Simulation summary

* Li3TaNb2Co3Al3 [Cc, no. 9]: DFT-PBEsol volume of the unit cell (Z = 4) 637.0 Å³
* Al17O21N3 [P1, no. 1]: DFT-r2SCAN volume of the unit cell 375.2 Å³, number of atoms in the cell 41, volume per atom 9.150 Å³
* HfNiSi4 [C2/m, no. 12]: HSEsol+SOC volume of the unit cell 180.4 Å³, number of atoms in the cell 12
* CuGe2O5 [Pmma, no. 51]: r²SCAN+rVV10 cell volume V (Z = 2) 202.2 Å³, volume per atom 12.64 Å³
* Ta4InC2P [P-6m2, no. 187]: MACE-MPA-0 (machine-learned potential) conventional cell volume 116.6 Å³, number of formula units Z 1, volume per atom 14.58 Å³
* Nb10Mo [C2/m, no. 12]: DFT-HSE06 cell volume V 386.8 Å³, number of formula units Z 2
* InS [P-3m1, no. 164]: PET-OMAD-S+D3(BJ) (machine-learned potential) unit cell volume 96.64 Å³, number of formula units Z 2
* CoSb3 [Im-3, no. 204]: DFT-r2SCAN cell volume 743.7 Å³, number of formula units Z 8
* Mn2NiAg [P4/mmm, no. 123]: MACE-MPA-0 (machine-learned potential) conventional cell volume 58.30 Å³, number of formula units Z 1, volume per atom 14.57 Å³
* Li3V2SbO6 [C2/m, no. 12]: DFT-PBE unit cell volume 251.4 Å³, number of atoms in the cell 24, volume per atom 10.48 Å³
* EuGd3C2Cl3 [P21/m, no. 11]: DFT-PBE unit-cell volume 418.5 Å³, number of formula units Z 2
* NbVS4 [Pmmn, no. 59]: r²SCAN+rVV10 conventional cell volume 446.4 Å³, number of atoms in the cell 24